First-principles data

r²SCAN gives tetragonal ordered ZrSiTe0.5S0.5 (P4mm) a ρλ figure of merit along the worst transport axis of 883 ×10⁻¹⁶ Ω m².
r2SCAN+rVV10 predicts that rhombohedral La2PTe (R3m) has a ρλ figure of merit along the worst transport axis of 107 ×10⁻¹⁶ Ω m².
r²SCAN predicts that orthorhombic LaNiZn (Pnma) has a ρλ figure of merit along the worst transport axis of 25.6 ×10⁻¹⁶ Ω m².
r²SCAN gives tetragonal Pt2AgB2 (I4/mmm) a ρλ figure of merit along the worst transport axis of 26.1 ×10⁻¹⁶ Ω m².
r²SCAN predicts that orthorhombic Zr4V4Ni3Ru (Amm2) has a ρλ figure of merit along the worst transport axis of 45.1 ×10⁻¹⁶ Ω m² and a transport spin polarisation of -30 %.
r²SCAN predicts that orthorhombic MgZrCdTl (Pmmm) has a ρλ figure of merit along the worst transport axis of 20.5 ×10⁻¹⁶ Ω m².
r²SCAN predicts that Sc4Ga2O (I4/mmm) has a ρλ figure of merit along the worst transport axis of 70.2 ×10⁻¹⁶ Ω m².
r²SCAN gives tetragonal Zr5Co4Pt (P4/mmm) a ρλ figure of merit along the worst transport axis of 42.9 ×10⁻¹⁶ Ω m².
r²SCAN gives orthorhombic Ba2Pd2Pt (Immm) a ρλ figure of merit along the worst transport axis of 94.4 ×10⁻¹⁶ Ω m².
r2SCAN+rVV10 predicts that Ba3SnN (P63/mmc) has a ρλ figure of merit along the worst transport axis of 48.9 ×10⁻¹⁶ Ω m² and a transport spin polarisation of -53 %.
r2SCAN+U gives monoclinic Bi2NiCoO6 (P21/c) a ρλ figure of merit along the worst transport axis of 49.4 ×10⁻¹⁶ Ω m² and a transport spin polarisation of 25 %.
r²SCAN gives Ca3Ag2Ge2 (Pbcm) a ρλ figure of merit along the worst transport axis of 200 ×10⁻¹⁶ Ω m².
r²SCAN predicts that Ca2MgIn6 (P-3m1) has a ρλ figure of merit along the worst transport axis of 26.6 ×10⁻¹⁶ Ω m².
r²SCAN gives rhombohedral ordered MnCo2Ga0.75Al0.25 (R-3m) a ρλ figure of merit along the worst transport axis of 268 ×10⁻¹⁶ Ω m² and a transport spin polarisation of 2 %.
r²SCAN gives NiPd3Sn6 (P21/c) a ρλ figure of merit along the worst transport axis of 24.6 ×10⁻¹⁶ Ω m².
r²SCAN gives monoclinic LaIrZn11 (C2/m) a ρλ figure of merit along the worst transport axis of 26.1 ×10⁻¹⁶ Ω m².
r²SCAN predicts that orthorhombic VRh3Zn2 (Cmmm) has a ρλ figure of merit along the worst transport axis of 45.6 ×10⁻¹⁶ Ω m².
r²SCAN gives rhombohedral Mn2Bi3 (R-3c) a ρλ figure of merit along the worst transport axis of 20.2 ×10⁻¹⁶ Ω m² and a transport spin polarisation of 29 %.
r²SCAN gives monoclinic ordered Sr1.5Ca0.5Pt (C2/m) a ρλ figure of merit along the worst transport axis of 60.6 ×10⁻¹⁶ Ω m².
r²SCAN predicts that orthorhombic La4GeCBi (Cmcm) has a ρλ figure of merit along the worst transport axis of 79.9 ×10⁻¹⁶ Ω m² and a transport spin polarisation of 9 %.
r²SCAN predicts that hexagonal Nb2Mn3Ir (P63/mmc) has a ρλ figure of merit along the worst transport axis of 38.3 ×10⁻¹⁶ Ω m².
r²SCAN predicts that monoclinic La8RhAg2 (C2/m) has a ρλ figure of merit along the worst transport axis of 29.8 ×10⁻¹⁶ Ω m².
r²SCAN predicts that tetragonal Ti4Pt5Al (P4/mmm) has a ρλ figure of merit along the worst transport axis of 163 ×10⁻¹⁶ Ω m².
r²SCAN gives triclinic HfZr6Zn2 (P-1) a ρλ figure of merit along the worst transport axis of 22.1 ×10⁻¹⁶ Ω m².